Computed values

DFT-r2SCAN run on TiAl3 in I4/mmm, (101) surface, ending in half a plane of Al over Al, Al, Ti, Al, Al, Al and Ti finished: surface energy = 1.97 J/m2
r2SCAN+D3(BJ)-ATM run on RbMo3Se3 in P6_3/m, (0001)-oriented surface, slab thickness = 8.9 Å finished: surface energy = 1.06 J/m2
DFT-HSE06 run on Be6NiZn in R-3m, (11-20) surface, 7.3 Å film (remark: doubtful: it includes the strain energy of another functional's geometry) finished: surface energy = 1.77 J/m2
DFT-r2SCAN run on MgZnSi2O6 in R3, (01-15) surface finished: surface energy = 1.12 J/m2
DFT-r2SCAN run on Li4Al8Nb3VN16 in P2_1, (001)-oriented surface finished: surface energy = 1.86 J/m2
MS0 run on Ti3MoIr in Cmcm, (001)-oriented surface, slab thickness = 4.4 Å (remark: doubtful: it includes the strain energy of another functional's geometry) finished: surface energy = 2.37 J/m2
DFT-r2SCAN run on V3S4 in C2/m, (20-1) surface, ending in S over VS finished: surface energy = 0.47 J/m2
DFT-r2SCAN run on LaPdGa in P-62m, (10-10)-oriented surface, slab thickness = 6.2 Å finished: surface energy = 1.13 J/m2